Simulation summary

## triclinic Sr4Nb2O9 (P1, #1)
DFT-r2SCAN results
electron DOS effective mass: 1.7 mₑ
300 K effective density of conduction-band states NC: 5.5e+19 cm^-3
E_CB2 − E_CB1: 0.09 eV
hole effective mass: 4.7 mₑ
valence band DOS mass: 5.3 mₑ
valence band effective density of states Nv at 300 K: 3e+20 cm^-3

## monoclinic NaMoF6 (C2/m, #12)
r2SCAN+U results
electron DOS effective mass: 14 mₑ
300 K effective density of conduction-band states NC: 1.4e+21 cm^-3
energy offset of the next same-spin conduction band: 0.00 eV
opposite-spin CB edge relative to the overall CB minimum: 0.54 eV
valence band DOS mass: 20 mₑ
valence band effective density of states Nv at 300 K: 2.3e+21 cm^-3

## triclinic Hg2F5 (P-1, #2)
DFT-r2SCAN results
electron DOS effective mass: 7.1 mₑ
300 K effective density of conduction-band states NC: 4.8e+20 cm^-3
energy offset of the next same-spin conduction band: 0.01 eV
hole effective mass: 6.7 mₑ
valence band DOS mass: 8.7 mₑ
valence band effective density of states Nv at 300 K: 6.5e+20 cm^-3

## RbK3Sb2O5 (Cm)
DFT-r2SCAN results
electron DOS effective mass: 3.9 mₑ
300 K effective density of conduction-band states NC: 2e+20 cm^-3
E_CB2 − E_CB1: 0.18 eV
hole effective mass: 5.2 mₑ
valence band DOS mass: 5.1 mₑ
valence band effective density of states Nv at 300 K: 2.8e+20 cm^-3

## rhombohedral HgAsP (R3m, #160)
r2SCAN+rVV10 results
electron DOS effective mass: 0.78 mₑ
300 K effective density of conduction-band states NC: 1.7e+19 cm^-3
E_CB2 − E_CB1: 1.39 eV
hole effective mass: 0.32 mₑ
valence band DOS mass: 1.9 mₑ
valence band effective density of states Nv at 300 K: 6.7e+19 cm^-3

## monoclinic BaWO4 (P21/m, #11)
DFT-r2SCAN results
electron DOS effective mass: 1.6 mₑ
300 K effective density of conduction-band states NC: 5.2e+19 cm^-3
E_CB2 − E_CB1: 0.32 eV
hole effective mass: 2.5 mₑ
valence band DOS mass: 3.0 mₑ
valence band effective density of states Nv at 300 K: 1.3e+20 cm^-3

## SrMoO3(SeO3) (P-1)
DFT-r2SCAN results
electron DOS effective mass: 7.5 mₑ
300 K effective density of conduction-band states NC: 5.2e+20 cm^-3
E_CB2 − E_CB1: 0.00 eV
hole effective mass: 12 mₑ
valence band DOS mass: 9.3 mₑ
valence band effective density of states Nv at 300 K: 7.1e+20 cm^-3

## trigonal TlMnSbCl6 (P312, #149)
r2SCAN+U+rVV10 results
electron DOS effective mass: 2.2 mₑ
300 K effective density of conduction-band states NC: 8.5e+19 cm^-3
energy offset of the next same-spin conduction band: 0.01 eV
hole effective mass: 2.4 mₑ
valence band DOS mass: 2.2 mₑ
valence band effective density of states Nv at 300 K: 8.2e+19 cm^-3

## monoclinic K2LiBO3 (C2, #5)
DFT-r2SCAN results
electron DOS effective mass: 0.54 mₑ
300 K effective density of conduction-band states NC: 1e+19 cm^-3
E_CB2 − E_CB1: 1.86 eV
hole effective mass: 11 mₑ
valence band DOS mass: 17 mₑ
valence band effective density of states Nv at 300 K: 1.8e+21 cm^-3

## rhombohedral Cs2MnW3O12 (R-3m, #166)
r2SCAN+U results
electron DOS effective mass: 1.5 mₑ
300 K effective density of conduction-band states NC: 4.8e+19 cm^-3
energy offset of the next same-spin conduction band: 0.00 eV
opposite-spin CB edge relative to the overall CB minimum: 0.93 eV
hole effective mass: 3.2 mₑ
valence band DOS mass: 7.1 mₑ

## triclinic C32H36FeN4 (P-1, #2)
r2SCAN+rVV10 results
electron DOS effective mass: 3.9 mₑ
300 K effective density of conduction-band states NC: 1.9e+20 cm^-3
energy offset of the next same-spin conduction band: 0.91 eV
opposite-spin CB edge relative to the overall CB minimum: 0.00 eV
hole effective mass: 49 mₑ
valence band DOS mass: 11 mₑ

## monoclinic K3Ac2BiO6 (C2/m, #12)
DFT-r2SCAN results
electron DOS effective mass: 12 mₑ
300 K effective density of conduction-band states NC: 1e+21 cm^-3
E_CB2 − E_CB1: 0.07 eV
hole effective mass: 7.4 mₑ
valence band DOS mass: 11 mₑ
valence band effective density of states Nv at 300 K: 9.7e+20 cm^-3

## hexagonal NiO2 (P63mc, #186)
r2SCAN+U+rVV10 results
electron DOS effective mass: 2.9 mₑ
300 K effective density of conduction-band states NC: 1.3e+20 cm^-3
E_CB2 − E_CB1: 0.42 eV
hole effective mass: 3.8 mₑ
valence band DOS mass: 13 mₑ
valence band effective density of states Nv at 300 K: 1.2e+21 cm^-3

## Mg14NiFeO16 (P4/mmm)
r2SCAN+U results
electron DOS effective mass: 14 mₑ
300 K effective density of conduction-band states NC: 1.4e+21 cm^-3
energy offset of the next same-spin conduction band: 0.02 eV
valence band DOS mass: 22 mₑ
valence band effective density of states Nv at 300 K: 2.7e+21 cm^-3
energy separation to the next valence band of the same spin: 0.90 eV

## monoclinic KVBrCl6 (C2, #5)
r2SCAN+rVV10 results
electron DOS effective mass: 8.3 mₑ
300 K effective density of conduction-band states NC: 6e+20 cm^-3
energy offset of the next same-spin conduction band: 0.10 eV
opposite-spin CB edge relative to the overall CB minimum: 0.73 eV
hole effective mass: 14 mₑ
valence band DOS mass: 5.5 mₑ

## Li4Ni3SnO8 (C2/m)
r2SCAN+U results
electron DOS effective mass: 3.1 mₑ
300 K effective density of conduction-band states NC: 1.3e+20 cm^-3
energy offset of the next same-spin conduction band: 0.23 eV
opposite-spin CB edge relative to the overall CB minimum: 1.57 eV
hole effective mass: 1.6 mₑ
valence band DOS mass: 1.4 mₑ

## trigonal RbAgCeBr6 (P-31c, #163)
r2SCAN+rVV10 results
electron DOS effective mass: 37 mₑ
300 K effective density of conduction-band states NC: 5.6e+21 cm^-3
E_CB2 − E_CB1: 0.00 eV
hole effective mass: 17 mₑ
valence band DOS mass: 16 mₑ
valence band effective density of states Nv at 300 K: 1.6e+21 cm^-3

## tetragonal ordered PtSe0.25S0.75 (P-4m2, #115)
DFT-r2SCAN results
electron DOS effective mass: 0.97 mₑ
300 K effective density of conduction-band states NC: 2.4e+19 cm^-3
E_CB2 − E_CB1: 0.64 eV
hole effective mass: 0.88 mₑ
valence band DOS mass: 3.5 mₑ
valence band effective density of states Nv at 300 K: 1.7e+20 cm^-3

## monoclinic (H3O)Br·H2O (P21/c, #14)
r2SCAN+rVV10 results
electron DOS effective mass: 0.39 mₑ
300 K effective density of conduction-band states NC: 6.1e+18 cm^-3
E_CB2 − E_CB1: 1.29 eV
hole effective mass: 2.7 mₑ
valence band DOS mass: 5.3 mₑ
valence band effective density of states Nv at 300 K: 3.1e+20 cm^-3

## monoclinic TbDy2YN4 (P2/m, #10)
DFT-r2SCAN results
electron DOS effective mass: 0.56 mₑ
300 K effective density of conduction-band states NC: 1e+19 cm^-3
E_CB2 − E_CB1: 0.00 eV
hole effective mass: 0.50 mₑ
valence band DOS mass: 1.2 mₑ
valence band effective density of states Nv at 300 K: 3.2e+19 cm^-3

## YSeS (Immm)
DFT-r2SCAN results
electron DOS effective mass: 2.3 mₑ
300 K effective density of conduction-band states NC: 8.6e+19 cm^-3
E_CB2 − E_CB1: 1.32 eV
hole effective mass: 1.3 mₑ
valence band DOS mass: 2.3 mₑ
valence band effective density of states Nv at 300 K: 8.7e+19 cm^-3

## orthorhombic La2ZrO5 (Pnma, #62)
DFT-r2SCAN results
electron DOS effective mass: 4.4 mₑ
300 K effective density of conduction-band states NC: 2.3e+20 cm^-3
E_CB2 − E_CB1: 0.00 eV
hole effective mass: 3.9 mₑ
valence band DOS mass: 4.8 mₑ
valence band effective density of states Nv at 300 K: 2.6e+20 cm^-3

## triclinic C24H32Cl4N8O2Pt (P-1, #2)
r2SCAN+rVV10 results
electron DOS effective mass: 17 mₑ
300 K effective density of conduction-band states NC: 1.7e+21 cm^-3
E_CB2 − E_CB1: 0.76 eV
valence band DOS mass: 16 mₑ
valence band effective density of states Nv at 300 K: 1.6e+21 cm^-3
VB1–VB2 splitting: 0.12 eV

## monoclinic Cs2BaPb2Se4 (C2/m, #12)
r2SCAN+rVV10 results
electron DOS effective mass: 0.60 mₑ
300 K effective density of conduction-band states NC: 1.2e+19 cm^-3
E_CB2 − E_CB1: 0.83 eV
hole effective mass: 1.2 mₑ
valence band DOS mass: 2.2 mₑ
valence band effective density of states Nv at 300 K: 8.3e+19 cm^-3